RbPbInTe3 [Cmcm] was studied in r²SCAN+rVV10, where its principal EFG component Vzz at the Rb site equals 0.81 ×10²¹ V/m², its Rb quadrupolar asymmetry parameter ηQ equals 0.67, its modulus of the rubidium nuclear quadrupole coupling e²Qq/h equals 2.63 MHz, its highest Rb NQR frequency equals 1.41 MHz, its principal EFG component Vzz at the Pb site equals 11.0 ×10²¹ V/m² and its Pb quadrupolar asymmetry parameter ηQ equals 0.12.

Within r²SCAN+rVV10, RbLaMnS3 [Cmcm] is found to have a principal EFG component Vzz at the Rb site of -0.51 ×10²¹ V/m², a Rb quadrupolar asymmetry parameter ηQ of 0.07, a modulus of the rubidium nuclear quadrupole coupling e²Qq/h of 1.66 MHz, a highest Rb NQR frequency of 0.829 MHz, a principal EFG component Vzz at the La site of 9.86 ×10²¹ V/m² and a La quadrupolar asymmetry parameter ηQ of 0.24.

CaFe4B4 [P42/n] was studied in r2SCAN, where its principal EFG component Vzz at the Ca site equals 5.25 ×10²¹ V/m², its Ca quadrupolar asymmetry parameter ηQ equals 0.00, its modulus of the calcium nuclear quadrupole coupling e²Qq/h equals 5.18 MHz, its highest Ca NQR frequency equals 1.11 MHz, its principal EFG component Vzz at the Fe site equals -6.64 ×10²¹ V/m² and its Fe quadrupolar asymmetry parameter ηQ equals 0.69.

Within r²SCAN+rVV10, Ba6Bi2NF [Fm-3m] is found to have a principal EFG component Vzz at the F site of 0.00 ×10²¹ V/m².

Within r²SCAN+rVV10, AuSb2Te [R-3m] is found to have a principal EFG component Vzz at the Sb site of 8.29 ×10²¹ V/m², a Sb quadrupolar asymmetry parameter ηQ of 0.00, a modulus of the antimony nuclear quadrupole coupling e²Qq/h of 109 MHz, a highest Sb NQR frequency of 32.7 MHz, a principal EFG component Vzz at the Te site of 5.68 ×10²¹ V/m² and a Te quadrupolar asymmetry parameter ηQ of 0.00.

Zr2WAl3 [R-3m] was studied in r2SCAN, where its principal EFG component Vzz at the Zr site equals 6.11 ×10²¹ V/m², its Zr quadrupolar asymmetry parameter ηQ equals 0.00, its modulus of the zirconium nuclear quadrupole coupling e²Qq/h equals 26.0 MHz, its highest Zr NQR frequency equals 7.81 MHz, its principal EFG component Vzz at the W site equals 15.8 ×10²¹ V/m² and its W quadrupolar asymmetry parameter ηQ equals 0.00.

Within r2SCAN, Ca3Ni2Ge4 [C2/m] is found to have a principal EFG component Vzz at the Ni site of -1.65 ×10²¹ V/m², a Ni quadrupolar asymmetry parameter ηQ of 0.37, a modulus of the nickel nuclear quadrupole coupling e²Qq/h of 6.48 MHz and a highest Ni NQR frequency of 3.32 MHz.

RaYAgTe3 [Cmcm] was studied in r²SCAN+rVV10, where its principal EFG component Vzz at the Ag site equals -1.36 ×10²¹ V/m², its Ag quadrupolar asymmetry parameter ηQ equals 0.75, its principal EFG component Vzz at the Ra site equals -1.08 ×10²¹ V/m², its Ra quadrupolar asymmetry parameter ηQ equals 0.62, its principal EFG component Vzz at the Y site equals 1.71 ×10²¹ V/m² and its Y quadrupolar asymmetry parameter ηQ equals 0.69.

Sc2HfIr3Ge3 [Amm2] was studied in r2SCAN, where its principal EFG component Vzz at the Sc site equals -0.93 ×10²¹ V/m², its Sc quadrupolar asymmetry parameter ηQ equals 0.36, its modulus of the scandium nuclear quadrupole coupling e²Qq/h equals 4.93 MHz and its highest Sc NQR frequency equals 1.04 MHz.

Er4Ni2InGe4 [C2/m] was studied in r2SCAN, where its principal EFG component Vzz at the Ni site equals -2.61 ×10²¹ V/m², its Ni quadrupolar asymmetry parameter ηQ equals 0.54, its modulus of the nickel nuclear quadrupole coupling e²Qq/h equals 10.2 MHz, its highest Ni NQR frequency equals 5.36 MHz, its principal EFG component Vzz at the In site equals -7.55 ×10²¹ V/m² and its In quadrupolar asymmetry parameter ηQ equals 0.46.

HfTiRh2 [Cmcm] was studied in r2SCAN, where its principal EFG component Vzz at the Hf site equals 5.12 ×10²¹ V/m², its Hf quadrupolar asymmetry parameter ηQ equals 0.11, its modulus of the hafnium nuclear quadrupole coupling e²Qq/h equals 418 MHz, its highest Hf NQR frequency equals 89.4 MHz, its principal EFG component Vzz at the Ti site equals -0.82 ×10²¹ V/m² and its Ti quadrupolar asymmetry parameter ηQ equals 0.22.

Within r2SCAN, La2Rh2In3 [C2/m] is found to have a principal EFG component Vzz at the La site of -7.52 ×10²¹ V/m², a La quadrupolar asymmetry parameter ηQ of 0.81, a modulus of the lanthanum nuclear quadrupole coupling e²Qq/h of 37.5 MHz, a highest La NQR frequency of 7.47 MHz, a principal EFG component Vzz at the Rh site of 11.6 ×10²¹ V/m² and a Rh quadrupolar asymmetry parameter ηQ of 0.03.

Within r2SCAN, YMgSn [I4/mmm] is found to have a principal EFG component Vzz at the Sn site of 6.48 ×10²¹ V/m² and a Sn quadrupolar asymmetry parameter ηQ of 0.00.

Within r2SCAN, Sc11Ni4In9 [Cmmm] is found to have a principal EFG component Vzz at the Ni site of 3.55 ×10²¹ V/m², a Ni quadrupolar asymmetry parameter ηQ of 0.95, a modulus of the nickel nuclear quadrupole coupling e²Qq/h of 13.9 MHz and a highest Ni NQR frequency of 7.92 MHz.

Within r²SCAN+rVV10, Rb3Ag2CaCl9 [P-3m1] is found to have a principal EFG component Vzz at the Ag site of -0.54 ×10²¹ V/m², an Ag quadrupolar asymmetry parameter ηQ of 0.00, a principal EFG component Vzz at the Ca site of -0.60 ×10²¹ V/m², a Ca quadrupolar asymmetry parameter ηQ of 0.00, a modulus of the calcium nuclear quadrupole coupling e²Qq/h of 0.596 MHz and a highest Ca NQR frequency of 0.128 MHz.

VCr4Mn5 [P4/mmm] was studied in r2SCAN, where its principal EFG component Vzz at the V site equals 1.88 ×10²¹ V/m², its V quadrupolar asymmetry parameter ηQ equals 0.00, its modulus of the vanadium nuclear quadrupole coupling e²Qq/h equals 2.36 MHz and its highest V NQR frequency equals 0.506 MHz.

Within r2SCAN, Cs2CeZnO4 [I-4] is found to have a principal EFG component Vzz at the Ce site of 12.5 ×10²¹ V/m², a Ce quadrupolar asymmetry parameter ηQ of 0.00, a principal EFG component Vzz at the Zn site of 2.73 ×10²¹ V/m², a Zn quadrupolar asymmetry parameter ηQ of 0.00, a modulus of the zinc nuclear quadrupole coupling e²Qq/h of 8.05 MHz and a highest Zn NQR frequency of 2.42 MHz.

Ni2CoTeO6 [R3] was studied in r²SCAN+U, where its principal EFG component Vzz at the Co site equals 9.27 ×10²¹ V/m², its Co quadrupolar asymmetry parameter ηQ equals 0.00, its modulus of the cobalt nuclear quadrupole coupling e²Qq/h equals 94.2 MHz, its highest Co NQR frequency equals 20.2 MHz, its principal EFG component Vzz at the Te site equals 1.08 ×10²¹ V/m² and its Te quadrupolar asymmetry parameter ηQ equals 0.00.

RbBrF2 [P6_3/mmc] was studied in r2SCAN, where its principal EFG component Vzz at the Rb site equals 6.88 ×10²¹ V/m², its Rb quadrupolar asymmetry parameter ηQ equals 0.00, its modulus of the rubidium nuclear quadrupole coupling e²Qq/h equals 22.2 MHz, its highest Rb NQR frequency equals 11.1 MHz, its principal EFG component Vzz at the Br site equals 148 ×10²¹ V/m² and its Br quadrupolar asymmetry parameter ηQ equals 0.00.

NiZn2 [P4/mmm] was studied in r2SCAN, where its principal EFG component Vzz at the Ni site equals -2.47 ×10²¹ V/m², its Ni quadrupolar asymmetry parameter ηQ equals 0.00, its modulus of the nickel nuclear quadrupole coupling e²Qq/h equals 9.66 MHz, its highest Ni NQR frequency equals 4.83 MHz, its principal EFG component Vzz at the Zn site equals 10.2 ×10²¹ V/m² and its Zn quadrupolar asymmetry parameter ηQ equals 0.56.

Gd4Co3Ga16 [P4/mmm] was studied in r2SCAN, where its principal EFG component Vzz at the Gd site equals 4.04 ×10²¹ V/m², its Gd quadrupolar asymmetry parameter ηQ equals 0.91, its modulus of the gadolinium nuclear quadrupole coupling e²Qq/h equals 124 MHz and its highest Gd NQR frequency equals 70.0 MHz.

Within r2SCAN, La3Au2Ge2 [C2/m] is found to have a principal EFG component Vzz at the Ge site of 9.89 ×10²¹ V/m², a Ge quadrupolar asymmetry parameter ηQ of 0.71, a modulus of the germanium nuclear quadrupole coupling e²Qq/h of 46.9 MHz and a highest Ge NQR frequency of 7.49 MHz.

Ce2PoO2 [I4/mmm] was studied in r2SCAN, where its principal EFG component Vzz at the Po site equals -1.39 ×10²¹ V/m², its Po quadrupolar asymmetry parameter ηQ equals 0.96, its principal EFG component Vzz at the O site equals 0.35 ×10²¹ V/m², its O quadrupolar asymmetry parameter ηQ equals 0.92, its modulus of the oxygen nuclear quadrupole coupling e²Qq/h equals 0.219 MHz and its highest O NQR frequency equals 0.059 MHz.

RaLa2Cr2TiO9 [Cmmm] was studied in r²SCAN+U, where its principal EFG component Vzz at the Ra site equals -11.3 ×10²¹ V/m², its Ra quadrupolar asymmetry parameter ηQ equals 0.40, its principal EFG component Vzz at the La site equals 4.30 ×10²¹ V/m², its La quadrupolar asymmetry parameter ηQ equals 0.61, its modulus of the lanthanum nuclear quadrupole coupling e²Qq/h equals 21.4 MHz and its highest La NQR frequency equals 4.41 MHz.